Calculated properties

La3Pt2Sn4 in C2/m, no. 12 | r2SCAN | distance to the convex hull 52 meV atom⁻¹ | cohesive energy 4.99 eV per atom | density of states at the Fermi level 0.59 per eV per atom | unenhanced Sommerfeld coefficient γ 12.51 mJ/(mol K²) | mass density 8.92 g/cm3 | heat of formation with spin-orbit effects included -0.962 eV per atom
CoNi9Ge2 in P4/mmm, no. 123 | r2SCAN | distance to the convex hull 21 meV atom⁻¹ | cohesive energy 4.68 eV per atom | density of states at the Fermi level 0.60 per eV per atom | unenhanced Sommerfeld coefficient γ 16.8 mJ/(mol K²) | mass density 9.28 g/cm3
NiIr3Si2 in P-4m2, no. 115 | r2SCAN | distance to the convex hull 34 meV atom⁻¹ | cohesive energy 6.43 eV per atom | density of states at the Fermi level 0.54 per eV per atom | unenhanced Sommerfeld coefficient γ 7.56 mJ/(mol K²) | mass density 13.5 g/cm3 | heat of formation with spin-orbit effects included -0.520 eV per atom
RbPaSe2 in R-3m, no. 166 | r2SCAN+rVV10 | distance to the convex hull 33 meV atom⁻¹ | cohesive energy 4.81 eV per atom | density of states at the Fermi level 0.43 per eV per atom | unenhanced Sommerfeld coefficient γ 4.08 mJ/(mol K²) | mass density 6.47 g/cm3 | heat of formation with spin-orbit effects included -1.531 eV per atom
Sc8NiGa2 in C2/m, no. 12 | r2SCAN | distance to the convex hull 86 meV atom⁻¹ | cohesive energy 4.20 eV per atom | density of states at the Fermi level 0.81 per eV per atom | unenhanced Sommerfeld coefficient γ 21.1 mJ/(mol K²) | mass density 4.01 g/cm3
Zr3CoGa in C2/m, no. 12 | r2SCAN | distance to the convex hull 147 meV atom⁻¹ | cohesive energy 5.23 eV per atom | density of states at the Fermi level 0.94 per eV per atom | unenhanced Sommerfeld coefficient γ 11.05 mJ/(mol K²) | mass density 6.93 g/cm3
Y2CoRu3Si4 in P-4m2, no. 115 | r2SCAN | distance to the convex hull 14 meV atom⁻¹ | cohesive energy 5.96 eV per atom | density of states at the Fermi level 0.44 per eV per atom | unenhanced Sommerfeld coefficient γ 10.3 mJ/(mol K²) | mass density 6.74 g/cm3
Y2Sc4Ni3C3 in C2/c, no. 15 | r2SCAN | distance to the convex hull 98 meV atom⁻¹ | cohesive energy 5.53 eV per atom | density of states at the Fermi level 0.17 per eV per atom | unenhanced Sommerfeld coefficient γ 4.8 mJ/(mol K²) | mass density 4.98 g/cm3
Ag3O in P2_1/m, no. 11 | r2SCAN | distance to the convex hull 49 meV atom⁻¹ | cohesive energy 2.94 eV per atom | density of states at the Fermi level 0.13 per eV per atom | unenhanced Sommerfeld coefficient γ 1.24 mJ/(mol K²) | mass density 9.36 g/cm3
La2IrZn3Ga4 in P-4m2, no. 115 | r2SCAN | distance to the convex hull 68 meV atom⁻¹ | cohesive energy 3.66 eV per atom | density of states at the Fermi level 0.49 per eV per atom | unenhanced Sommerfeld coefficient γ 11.6 mJ/(mol K²) | mass density 8.14 g/cm3 | heat of formation with spin-orbit effects included -0.587 eV per atom
CaTl3 in Pm-3m, no. 221 | r2SCAN | distance to the convex hull 0.0 meV atom⁻¹ | cohesive energy 2.37 eV per atom | density of states at the Fermi level 0.48 per eV per atom | unenhanced Sommerfeld coefficient γ 4.52 mJ/(mol K²) | mass density 9.66 g/cm3 | heat of formation with spin-orbit effects included -0.332 eV per atom
Ti2NbN in R-3m, no. 166 | r2SCAN | distance to the convex hull 67 meV atom⁻¹ | cohesive energy 6.17 eV per atom | density of states at the Fermi level 0.74 per eV per atom | unenhanced Sommerfeld coefficient γ 6.96 mJ/(mol K²) | mass density 6.07 g/cm3
rutile CrO2 in P42/mnm | r2SCAN+U | distance to the convex hull 0.0 meV atom⁻¹ | density of states at the Fermi level 0.14 per eV per atom | unenhanced Sommerfeld coefficient γ 0.96 mJ/(mol K²) | mass density 4.90 g/cm3 [experimental value: Sommerfeld coefficient = 2.499 mJ/(mol K²) (fit including T^3/2 magnon term, specific heat), density = 4.89 g/cm³ (tetragonal, 298 K)]
Y2SnSe in I4_1/amd, no. 141 | r2SCAN+rVV10 | distance to the convex hull 2 meV atom⁻¹ | cohesive energy 5.22 eV per atom | density of states at the Fermi level 0.17 per eV per atom | unenhanced Sommerfeld coefficient γ 1.60 mJ/(mol K²) | mass density 5.78 g/cm3 | heat of formation with spin-orbit effects included -1.505 eV per atom
CaMgAg4Ga2 in R-3m, no. 166 | r2SCAN | distance to the convex hull 124 meV atom⁻¹ | cohesive energy 2.79 eV per atom | density of states at the Fermi level 0.32 per eV per atom | unenhanced Sommerfeld coefficient γ 6.08 mJ/(mol K²) | mass density 6.98 g/cm3
BaSc2Pd9 in R-3m, no. 166 | r2SCAN | distance to the convex hull 189 meV atom⁻¹ | cohesive energy 4.48 eV per atom | density of states at the Fermi level 0.72 per eV per atom | unenhanced Sommerfeld coefficient γ 20.4 mJ/(mol K²) | mass density 9.04 g/cm3